First-principles data

Crystal & Space group & Method & Cell volume V [Å³] & Number of formula units Z \\
\hline
orthorhombic Sc4GaN5 & Immm & MACE-MPA-0+D3(BJ) (machine-learned potential) & 217.2 & 2 \\